DFT results

| formula | space group | case | method | result |
|---|---|---|---|---|
| tetragonal ordered Mg₀.₅Hg₀.₅S | No. 115 | at a pressure of 1 GPa | PBEsol | change in cell volume -1.629 % |
| trigonal Sn₄CGe₃ | No. 156 | - | GFN1-xTB (tight binding) | lowest ω_opt(Γ) (< 0 if imaginary) 11.58 cm-1 |
| trigonal Rh₂AgB | No. 164 | - | r2SCAN | shortest Rh–B distance 2.09 Å; shortest Rh–Ag distance 2.84 Å |
| cubic AuSbAs | No. 198 | - | r2SCAN | ε_1 at 633 nm 1.2; dielectric loss factor ε″ at 633 nm wavelength 31 |